Simulation summary

| Compound | Space group | System | Method | Remark | γ_surf [J m⁻²] |
|---|---|---|---|---|---|
| CaBe4CN2 | P4/mmm | (001) surface | DFT-r2SCAN | may be polar | 3.63 |